Simulation summary

Crystal & Symmetry & System & Functional & Remark & Result \\
\hline
SmOBr & P4/nmm & electrons & r2SCAN+SOC & - & thermopower S with 1e+18 carriers/cm³ at 900 K -765 μV K⁻¹; thermopower S with 1e+19 carriers/cm³ at 900 K -567 μV K⁻¹; thermopower S with 1e+20 carriers/cm³ at 900 K -374 μV K⁻¹; thermopower S with 1e+21 carriers/cm³ at 900 K -200 μV K⁻¹ \\
quaternary Heusler TiFeCoAl & - & conduction-band electrons & r2SCAN+SOC & The undoped crystal's own electrons and holes change the coefficient by 10 μV/K or more up to 10¹⁹ per cm³ at 600 K and up to 10²⁰ at 900 K, and the second set's often at heavier doping and lower temperature too. Those values, of which some even have their sign reversed, hang on the gap, and on giving electrons and holes the same relaxation time. HSE06 gives these bands a gap of 1.43 eV & thermopower S with 1e+18 carriers/cm³ at 900 K 30 μV K⁻¹; thermopower S with 1e+19 carriers/cm³ at 900 K -5 μV K⁻¹; thermopower S with 1e+20 carriers/cm³ at 900 K -259 μV K⁻¹; thermopower S with 1e+21 carriers/cm³ at 900 K -234 μV K⁻¹ \\
Ba3AlP3 & Cmce & electrons & HSE06+SOC & - & thermopower S with 1e+18 carriers/cm³ at 900 K -603 μV K⁻¹; thermopower S with 1e+19 carriers/cm³ at 900 K -407 μV K⁻¹; thermopower S with 1e+20 carriers/cm³ at 900 K -217 μV K⁻¹; thermopower S with 1e+21 carriers/cm³ at 900 K -74 μV K⁻¹ \\
monoclinic Sn$_{5}$Se$_{7}$ & C2/m & p-type transport & r2SCAN+SOC & The undoped crystal's own electrons and holes change the coefficient by 10 μV/K or more up to 10²⁰ per cm³ at 300 K, up to 10²¹ at 600 K and up to 10²¹ at 900 K, and the second set's often at heavier doping and lower temperature too. Those values, of which some even have their sign reversed, hang on the overlap, and on giving electrons and holes the same relaxation time. r2SCAN can close a real gap. HSE06 gives these bands no gap & thermopower S with 1e+20 carriers/cm³ at 900 K 7 μV K⁻¹; thermopower S with 1e+21 carriers/cm³ at 900 K 20 μV K⁻¹ \\
cubic ThO$_{2}$ & - & p-type transport & HSE06+SOC & - & thermopower S with 1e+18 carriers/cm³ at 900 K 889 μV K⁻¹; thermopower S with 1e+19 carriers/cm³ at 900 K 690 μV K⁻¹; thermopower S with 1e+20 carriers/cm³ at 900 K 492 μV K⁻¹; thermopower S with 1e+21 carriers/cm³ at 900 K 295 μV K⁻¹ \\
orthorhombic HgZnTe$_{2}$ & Pmn2$_{1}$ & p-type transport & HSE06+SOC & - & thermopower S with 1e+18 carriers/cm³ at 900 K 467 μV K⁻¹; thermopower S with 1e+19 carriers/cm³ at 900 K 390 μV K⁻¹; thermopower S with 1e+20 carriers/cm³ at 900 K 209 μV K⁻¹; thermopower S with 1e+21 carriers/cm³ at 900 K 72 μV K⁻¹ \\
cubic In$_{7}$AlP$_{8}$ & F$\bar{4}$3m & conduction-band electrons & r2SCAN+SOC & - & thermopower S with 1e+18 carriers/cm³ at 900 K -372 μV K⁻¹; thermopower S with 1e+19 carriers/cm³ at 900 K -193 μV K⁻¹; thermopower S with 1e+20 carriers/cm³ at 900 K -120 μV K⁻¹ \\
TlScMo2O8 & P-3m1 & electrons & r2SCAN+SOC & - & thermopower S with 1e+18 carriers/cm³ at 900 K -758 μV K⁻¹; thermopower S with 1e+19 carriers/cm³ at 900 K -560 μV K⁻¹; thermopower S with 1e+20 carriers/cm³ at 900 K -362 μV K⁻¹; thermopower S with 1e+21 carriers/cm³ at 900 K -168 μV K⁻¹ \\